| Crystal | Space group | Theory | Result |
|---|---|---|---|
| orthorhombic Ca5Zn2Sn5 | Immm | r²SCAN | plasma frequency 3.17 eV; rms Fermi velocity 6.58 ×10⁵ m/s; resistivity times mean free path 34.9 ×10⁻¹⁶ Ω m²; lowest plasma frequency 2.49 eV; highest plasma frequency 4.12 eV; resistivity times mean free path along best axis 23.6 ×10⁻¹⁶ Ω m² |
| orthorhombic MgAg14Sb | Amm2 | r²SCAN | plasma frequency 5.02 eV; rms Fermi velocity 8.19 ×10⁵ m/s; resistivity times mean free path 17.9 ×10⁻¹⁶ Ω m²; lowest plasma frequency 4.56 eV; highest plasma frequency 5.78 eV; resistivity times mean free path along best axis 14.4 ×10⁻¹⁶ Ω m² |
| monoclinic Y2NiRh | P2_1/m | r²SCAN | plasma frequency 3.80 eV; rms Fermi velocity 4.43 ×10⁵ m/s; resistivity times mean free path 16.2 ×10⁻¹⁶ Ω m²; lowest plasma frequency 3.16 eV; highest plasma frequency 4.11 eV; resistivity times mean free path along best axis 14.1 ×10⁻¹⁶ Ω m² |
| orthorhombic Mg3Au4In4 | Immm | r²SCAN | plasma frequency 6.25 eV; rms Fermi velocity 9.77 ×10⁵ m/s; resistivity times mean free path 12.9 ×10⁻¹⁶ Ω m²; lowest plasma frequency 6.11 eV; highest plasma frequency 6.51 eV; resistivity times mean free path along best axis 12.1 ×10⁻¹⁶ Ω m² |
| orthorhombic TaAlSi | Fdd2 | r²SCAN | plasma frequency 4.41 eV; rms Fermi velocity 6.26 ×10⁵ m/s; resistivity times mean free path 17.0 ×10⁻¹⁶ Ω m²; lowest plasma frequency 4.36 eV; highest plasma frequency 4.50 eV; resistivity times mean free path along best axis 16.7 ×10⁻¹⁶ Ω m² |
| monoclinic Sr8CuGa2 | C2/m | r²SCAN | plasma frequency 1.29 eV; rms Fermi velocity 1.94 ×10⁵ m/s; resistivity times mean free path 63.4 ×10⁻¹⁶ Ω m²; lowest plasma frequency 1.11 eV; highest plasma frequency 1.47 eV; resistivity times mean free path along best axis 54.6 ×10⁻¹⁶ Ω m² |
| monoclinic ScZn5 | C2/m | r²SCAN | plasma frequency 5.92 eV; rms Fermi velocity 8.10 ×10⁵ m/s; resistivity times mean free path 11.9 ×10⁻¹⁶ Ω m²; lowest plasma frequency 5.28 eV; highest plasma frequency 6.83 eV; resistivity times mean free path along best axis 9.81 ×10⁻¹⁶ Ω m² |
| Zr5Pb3P | P63/mcm | r²SCAN | plasma frequency 2.50 eV; rms Fermi velocity 3.25 ×10⁵ m/s; resistivity times mean free path 26.8 ×10⁻¹⁶ Ω m²; lowest plasma frequency 2.20 eV; highest plasma frequency 3.02 eV; resistivity times mean free path along best axis 19.0 ×10⁻¹⁶ Ω m² |
| monoclinic TlMgRu2O8 | C2/m | r²SCAN | plasma frequency 0.84 eV; rms Fermi velocity 1.35 ×10⁵ m/s; resistivity times mean free path 102 ×10⁻¹⁶ Ω m²; lowest plasma frequency 0.61 eV; highest plasma frequency 1.00 eV; resistivity times mean free path along best axis 76.4 ×10⁻¹⁶ Ω m² |
| orthorhombic ScZr5Al2 | Pbam | r²SCAN | plasma frequency 2.53 eV; rms Fermi velocity 2.42 ×10⁵ m/s; resistivity times mean free path 20.2 ×10⁻¹⁶ Ω m²; lowest plasma frequency 2.31 eV; highest plasma frequency 2.87 eV; resistivity times mean free path along best axis 16.7 ×10⁻¹⁶ Ω m² |
| orthorhombic Hf2Ni3P3 | Pnma | r²SCAN | plasma frequency 2.40 eV; rms Fermi velocity 2.70 ×10⁵ m/s; resistivity times mean free path 24.7 ×10⁻¹⁶ Ω m²; lowest plasma frequency 2.15 eV; highest plasma frequency 2.70 eV; resistivity times mean free path along best axis 19.8 ×10⁻¹⁶ Ω m² |
| Y6Ge2C | P21/c | r²SCAN | plasma frequency 1.28 eV; rms Fermi velocity 1.54 ×10⁵ m/s; resistivity times mean free path 56.0 ×10⁻¹⁶ Ω m²; lowest plasma frequency 1.12 eV; highest plasma frequency 1.38 eV; resistivity times mean free path along best axis 49.0 ×10⁻¹⁶ Ω m² |
| monoclinic Ag5Sb | C2/m | r²SCAN | plasma frequency 5.92 eV; rms Fermi velocity 9.07 ×10⁵ m/s; resistivity times mean free path 13.7 ×10⁻¹⁶ Ω m²; lowest plasma frequency 5.08 eV; highest plasma frequency 6.80 eV; resistivity times mean free path along best axis 10.9 ×10⁻¹⁶ Ω m² |
| hexagonal Nb2ZnC | P6_3/mmc | r²SCAN | plasma frequency 2.40 eV; rms Fermi velocity 3.32 ×10⁵ m/s; resistivity times mean free path 30.9 ×10⁻¹⁶ Ω m²; lowest plasma frequency 2.36 eV; highest plasma frequency 2.47 eV; resistivity times mean free path along best axis 30.7 ×10⁻¹⁶ Ω m² |
| orthorhombic Ni5Ge | Cmme | r²SCAN | plasma frequency 2.55 eV; rms Fermi velocity 1.67 ×10⁵ m/s; resistivity times mean free path 14.5 ×10⁻¹⁶ Ω m²; lowest plasma frequency 1.98 eV; highest plasma frequency 2.97 eV; resistivity times mean free path along best axis 11.2 ×10⁻¹⁶ Ω m² |
| CoPt4Cu2 | Cmmm | r²SCAN | plasma frequency 5.05 eV; rms Fermi velocity 4.40 ×10⁵ m/s; resistivity times mean free path 10.0 ×10⁻¹⁶ Ω m²; lowest plasma frequency 3.75 eV; highest plasma frequency 6.71 eV; resistivity times mean free path along best axis 5.91 ×10⁻¹⁶ Ω m² |
| orthorhombic CrCo2Pd6 | Fmmm | r²SCAN | plasma frequency 5.43 eV; rms Fermi velocity 5.00 ×10⁵ m/s; resistivity times mean free path 9.93 ×10⁻¹⁶ Ω m²; lowest plasma frequency 5.04 eV; highest plasma frequency 5.67 eV; resistivity times mean free path along best axis 8.72 ×10⁻¹⁶ Ω m² |
| tetragonal HfZr2Au | P4/mmm | r²SCAN | plasma frequency 3.24 eV; rms Fermi velocity 3.61 ×10⁵ m/s; resistivity times mean free path 18.7 ×10⁻¹⁶ Ω m²; lowest plasma frequency 2.79 eV; highest plasma frequency 3.45 eV; resistivity times mean free path along best axis 16.6 ×10⁻¹⁶ Ω m² |
| tetragonal Rh4Zn2AlSn | P4/mmm | r²SCAN | plasma frequency 4.82 eV; rms Fermi velocity 8.78 ×10⁵ m/s; resistivity times mean free path 21.5 ×10⁻¹⁶ Ω m²; lowest plasma frequency 4.79 eV; highest plasma frequency 4.83 eV; resistivity times mean free path along best axis 21.5 ×10⁻¹⁶ Ω m² |
| trigonal Ag3In4 | P-3 | r²SCAN | plasma frequency 5.19 eV; rms Fermi velocity 8.71 ×10⁵ m/s; resistivity times mean free path 17.1 ×10⁻¹⁶ Ω m²; lowest plasma frequency 4.85 eV; highest plasma frequency 5.82 eV; resistivity times mean free path along best axis 13.9 ×10⁻¹⁶ Ω m² |
| Cu8GaGe2 | Immm | r²SCAN | plasma frequency 6.05 eV; rms Fermi velocity 8.20 ×10⁵ m/s; resistivity times mean free path 11.8 ×10⁻¹⁶ Ω m²; lowest plasma frequency 5.48 eV; highest plasma frequency 6.79 eV; resistivity times mean free path along best axis 9.48 ×10⁻¹⁶ Ω m² |
| orthorhombic Ca3Pd2Zn | Pnma | r²SCAN | plasma frequency 2.94 eV; rms Fermi velocity 4.25 ×10⁵ m/s; resistivity times mean free path 25.9 ×10⁻¹⁶ Ω m²; lowest plasma frequency 2.51 eV; highest plasma frequency 3.33 eV; resistivity times mean free path along best axis 21.2 ×10⁻¹⁶ Ω m² |
| tetragonal HfIr3Ga2 | P4/mmm | r²SCAN | plasma frequency 5.64 eV; rms Fermi velocity 9.11 ×10⁵ m/s; resistivity times mean free path 14.8 ×10⁻¹⁶ Ω m²; lowest plasma frequency 5.54 eV; highest plasma frequency 5.83 eV; resistivity times mean free path along best axis 14.3 ×10⁻¹⁶ Ω m² |
| tetragonal NaAg2F4 | I4_1/amd | r²SCAN | plasma frequency 1.03 eV; rms Fermi velocity 1.74 ×10⁵ m/s; resistivity times mean free path 88.1 ×10⁻¹⁶ Ω m²; lowest plasma frequency 0.11 eV; highest plasma frequency 1.26 eV; resistivity times mean free path along best axis 59.3 ×10⁻¹⁶ Ω m² |
| orthorhombic Ru2RhGa3 | Cmmm | r²SCAN | plasma frequency 5.97 eV; rms Fermi velocity 5.83 ×10⁵ m/s; resistivity times mean free path 9.82 ×10⁻¹⁶ Ω m²; lowest plasma frequency 5.46 eV; highest plasma frequency 6.33 eV; resistivity times mean free path along best axis 8.28 ×10⁻¹⁶ Ω m² |
| cubic HfTiFeIr | F-43m | r²SCAN | plasma frequency 3.69 eV; rms Fermi velocity 4.51 ×10⁵ m/s; resistivity times mean free path 17.4 ×10⁻¹⁶ Ω m²; spin polarisation of current 73 % |
| SrPd8Ga4 | I4/mmm | r²SCAN | plasma frequency 4.20 eV; rms Fermi velocity 5.84 ×10⁵ m/s; resistivity times mean free path 17.1 ×10⁻¹⁶ Ω m²; lowest plasma frequency 4.15 eV; highest plasma frequency 4.22 eV; resistivity times mean free path along best axis 16.7 ×10⁻¹⁶ Ω m² |
| orthorhombic BaRuZn3 | Imma | r²SCAN | plasma frequency 2.85 eV; rms Fermi velocity 4.58 ×10⁵ m/s; resistivity times mean free path 29.6 ×10⁻¹⁶ Ω m²; lowest plasma frequency 2.55 eV; highest plasma frequency 3.08 eV; resistivity times mean free path along best axis 25.0 ×10⁻¹⁶ Ω m² |
| cubic SrLaNi4 | F-43m | r²SCAN | plasma frequency 3.07 eV; rms Fermi velocity 2.48 ×10⁵ m/s; resistivity times mean free path 14.4 ×10⁻¹⁶ Ω m² |
| Sc4Pt2Au | R-3m | r²SCAN | plasma frequency 3.16 eV; rms Fermi velocity 3.33 ×10⁵ m/s; resistivity times mean free path 17.6 ×10⁻¹⁶ Ω m²; lowest plasma frequency 3.09 eV; highest plasma frequency 3.29 eV; resistivity times mean free path along best axis 15.2 ×10⁻¹⁶ Ω m² |
| La5YIn6 | Immm | r²SCAN | plasma frequency 2.82 eV; rms Fermi velocity 4.54 ×10⁵ m/s; resistivity times mean free path 33.4 ×10⁻¹⁶ Ω m²; lowest plasma frequency 2.60 eV; highest plasma frequency 3.06 eV; resistivity times mean free path along best axis 28.2 ×10⁻¹⁶ Ω m² |
| rhombohedral Nb3V3Ir2 | R32 | r²SCAN | plasma frequency 3.91 eV; rms Fermi velocity 4.22 ×10⁵ m/s; resistivity times mean free path 14.1 ×10⁻¹⁶ Ω m²; lowest plasma frequency 3.91 eV; highest plasma frequency 3.93 eV; resistivity times mean free path along best axis 14.1 ×10⁻¹⁶ Ω m² |